Task: estimate the r2SCAN+U shifted to the HSE06 gap result for LuCrO₄ in I4₁22.
Answer: refractive index n (λ → ∞) 2.24, ε∞ 5.01, refractive index at 589 nm 2.82, long-wavelength Δn 0.157, refractive-index anisotropy at 589 nm 0.001 and lowest photon energy with direct absorption coefficient α_dir ≥ 1 μm⁻¹ 2.27 eV

Task: estimate the r2SCAN+rVV10 shifted to the HSE06 gap result for K₂Zr₇Cl₁₈ in P-1.
Answer: refractive index n (λ → ∞) 2.63, ε∞ 6.91, refractive index at 589 nm 2.16, long-wavelength Δn 0.369, refractive-index anisotropy at 589 nm 0.169 and lowest photon energy with direct absorption coefficient α_dir ≥ 1 μm⁻¹ 1.12 eV